| formula | symmetry | functional | result |
|---|---|---|---|
| Y2ZrC3 | C2/m, monoclinic | PET-OMat-S (machine-learned potential) | unit-cell volume 181.9 Å³; number of atoms in the cell 12; volume per atom 15.16 Å³ |
| PbCd3SSe3 | Pmm2, orthorhombic | SCAN+rVV10 | unit-cell volume 238.1 Å³; number of atoms in the cell 8; volume per atom 29.77 Å³ |
| Ba5Nb5O14 | P2/m, monoclinic | r²SCAN | unit-cell volume (Z = 1) 344.2 Å³ |
| HfTa3Nb2C3 | P3m1, trigonal | GGA-PBEsol | unit-cell volume 125.9 Å³; number of formula units Z 1; volume per atom 13.99 Å³ |
| HfSbPS6 | P21/c, monoclinic | r²SCAN+rVV10 | unit-cell volume (36 atoms) 941.8 Å³ |
| KTaMoO6 | Pm | r²SCAN | unit-cell volume (Z = 1) 121.0 Å³; volume per atom 13.45 Å³ |
| CaPbF6 | Fm-3m, cubic | BLYP | unit-cell volume 680.1 Å³; number of atoms in the cell 32 |
| Li4NI | P4/nmm, tetragonal | rev-vdW-DF2 | unit-cell volume (12 atoms) 258.2 Å³ |
| HfWO4 | Pc, monoclinic | r²SCAN | unit-cell volume (12 atoms) 131.0 Å³ |
| Pb3Ge2Sn | I-4m2, tetragonal | GGA-PBEsol | unit-cell volume 402.7 Å³; number of atoms in the cell 12 |
| BaPbSn2O6 | Amm2 | GGA-PBEsol | unit-cell volume (20 atoms) 279.3 Å³; volume per atom 13.96 Å³ |
| Y2ScSb3 | Immm | MACE-MPA-0 (machine-learned potential) | unit-cell volume (Z = 2) 342.6 Å³ |
| WMo2O6 | P42/mnm | r²SCANh | unit-cell volume 207.5 Å³; number of atoms in the cell 18 |
| Ca2GaAl | R3m, rhombohedral | r²SCAN+D3(BJ) | unit-cell volume (hexagonal axes) 358.3 Å³; number of formula units Z 3 |
| AgBi5S8 | F-43m, cubic | r²SCAN+rVV10 | unit-cell volume 1545 Å³; number of atoms in the cell 56 |
| Y2Ni3 | Cmce, orthorhombic | PET-OMat-S (machine-learned potential) | unit-cell volume 350.1 Å³; number of atoms in the cell 20 |
| Ag2In | P63/mmc, hexagonal | GGA-PBEsol | unit-cell volume 110.7 Å³; number of formula units Z 2; volume per atom 18.44 Å³ |
| La3Cu2Li4 | C2/m, monoclinic | HSE12 | unit-cell volume (Z = 2) 453.5 Å³ |
| Ag2MoO4 | Fddd, orthorhombic | GGA-PBE | unit-cell volume (56 atoms) 1015 Å³ |
| TaNbC2 | P3m1 | GGA-PBE | unit-cell volume (12 atoms) 135.2 Å³ |
| BaAgP | P63/mmc, hexagonal | HSEsol | unit-cell volume 151.4 Å³; number of formula units Z 2; volume per atom 25.23 Å³ |
| Cd3BeS4 | I-42m | r²SCAN | unit-cell volume (16 atoms) 353.0 Å³ |
| Ag8Tl | I4/mmm, tetragonal | GGA-PBEsol | unit-cell volume 313.7 Å³; number of atoms in the cell 18; volume per atom 17.43 Å³ |
| Cu3AgCl4 | P-43m, cubic | GGA-PBE | unit-cell volume (8 atoms) 173.5 Å³ |
| Pd6CdAl | P4/mmm, tetragonal | r²SCAN | unit-cell volume 121.9 Å³; number of atoms in the cell 8 |
| antiperovskite Mn3ZnN | Pm-3m, cubic | r²SCAN | unit-cell volume (Z = 1) 61.55 Å³; volume per atom 12.31 Å³ |
| Ru2AlSn | P4/mmm | r²SCAN | unit-cell volume (4 atoms) 59.12 Å³ |
| ilmenite-type MgGeO3 | - | r²SCAN | unit-cell volume (hexagonal axes, 30 atoms) 290.9 Å³; volume per atom 9.696 Å³ |
| 3R-CuAlO2 | - | GGA-PBE | unit-cell volume (hexagonal axes, 12 atoms) 123.4 Å³ |
| Co2SbAsS2 | P21 | MS1 | unit-cell volume 185.7 Å³; number of formula units Z 2 |
| Cs2K2OsO4 | C2/m, monoclinic | HSE | unit-cell volume (Z = 2) 403.8 Å³ |
| InN | - | PET-MAD-S 1.6 (machine-learned potential) | unit-cell volume 62.18 Å³; number of atoms in the cell 4 |